Simulation summary

1. Zr6Co5Rh (space group Cmmm): DFT (r2SCAN) field gradient Vzz (Rh) -0.97 ×10²¹ V/m², field gradient's asymmetry (Rh) 0.08